DFT results

Crystal, Space group, Theory, Result
AgInTe2 (silver indium ditelluride), C2/m, BEEF-vdW, conventional cell volume 230.5 Å³; number of formula units Z 2; volume per atom 28.81 Å³
nickel germanide (Ni7Ge), Fm-3m, DFT (PBEsol), conventional cell volume (32 atoms) 341.4 Å³; volume per atom 10.67 Å³
Rh16(BO3)15(NO3), R3, B3LYP, "conventional cell volume (hexagonal axes, 240 atoms) 2210 Å³"
yttrium hafnium vanadium oxide (YHf2VO8), I222, r2SCAN meta-GGA, conventional cell volume (Z = 2) 278.9 Å³; volume per atom 11.62 Å³
aluminum gallium tungsten oxide (Al3Ga3WO12), R3, PET-OMAD-S (machine-learned potential), "conventional cell volume (hexagonal axes, Z = 3) 544.1 Å³"
TiAg2Al, P4/mmm, PET-OMat-S (machine-learned potential), conventional cell volume (4 atoms) 67.76 Å³
rubidium protactinium sulfide (Rb2Pa2S5), Cmce, r2SCAN+rVV10, conventional cell volume 928.4 Å³; number of formula units Z 4
neodymium iron telluride (NdFeTe3), Pnma, HSE06+D3, conventional cell volume 511.4 Å³; number of atoms in the cell 20